r2SCAN with HSE06 band edges gives an O vacancy in Lu2WO6 [P2/c] (site 4g at 0.35 0.03 0.07) (remark: further charges may be stable) a zero phonon line (hole capture at charge +1) of 3.55 eV, a relaxation energy (hole capture at charge +1) of 1.53 eV, an emission peak if radiative (hole capture at charge +1) of 2.01 eV and an emission width at 300 K (hole capture at charge +1) of 0.75 eV. r2SCAN + SOC gives MgHf5Co6 [Immm] a spin magnetisation of 0.26 T. r²SCAN predicts that Fe2TaGe [Fm-3m] has an elastic constant (C11) of 303 GPa, an elastic constant (C12) of 139 GPa and an elastic constant (C44) of 114 GPa. r2SCAN+rVV10+SOC predicts that C10H10Cl4N2Pt [C2/m] (at 6 GPa) has a calculated band gap of 0.91 eV.